{"formula": "cubic Sr6TiO8", "sg": "No. 225", "case": "interstitial H (H_i)", "xc": "hybrid DFT (HSE06)", "(+/-) level relative to the valence band maximum [eV]": 3.66, "(+/-) level's depth below the conduction band minimum [eV]": 1.09}
{"formula": "sulvanite-type Cu3VSe4", "case": "Mg substituting for Cu (Mg_Cu)", "xc": "r2SCAN with HSE06 band edges", "(+/0) level relative to the valence band maximum [eV]": 0.78, "donor ionization energy (+/0) [eV]": 0.95}
{"formula": "InGa3As4", "sg": "P-43m", "case": "Sn on In's site", "xc": "r2SCAN+rVV10 with HSE06 band edges", "remark": "further charges may be stable", "(+/0) level relative to the valence band maximum [eV]": 0.99, "donor ionization energy (+/0) [eV]": 0.01}
{"formula": "chalcopyrite ZnGeAs2", "case": "C substituting for As (C_As)", "xc": "hybrid DFT (HSE06)", "acceptor ionization energy (0/-) [eV]": 0.01, "(0/-) level's depth below the conduction band minimum [eV]": 1.02}
{"formula": "cubic ordered Cd0.75Zn0.25S", "sg": "No. 215", "case": "Cd vacancy defect (Vac_Cd)", "xc": "r2SCAN with HSE06 band edges", "remark": "further charges may be stable", "(2+/0) level relative to the valence band maximum [eV]": 0.68, "(2+/0) level's depth below the conduction band minimum [eV]": 1.66, "(-/2-) level relative to the valence band maximum [eV]": 1.23, "(-/2-) level's depth below the conduction band minimum [eV]": 1.10}
{"formula": "monoclinic Ca3Ge2P4", "sg": "No. 14", "case": "interstitial H (H_i)", "xc": "DD-RSH-CAM", "(+/-) level relative to the valence band maximum [eV]": 1.23, "(+/-) level's depth below the conduction band minimum [eV]": 0.23}
{"formula": "Na3AsS3", "sg": "P213", "case": "interstitial Na", "xc": "hybrid DFT (HSE06)", "remark": "further charges may be stable", "(+/0) level relative to the valence band maximum [eV]": 2.30, "donor ionization energy (+/0) [eV]": 1.13}
{"formula": "rhombohedral KTlO2", "sg": "No. 166", "case": "Sn substituting for Tl (Sn_Tl)", "xc": "hybrid DFT (HSE06)", "remark": "further charges may be stable", "(+/0) level relative to the valence band maximum [eV]": 2.05, "donor ionization energy (+/0) [eV]": 0.03}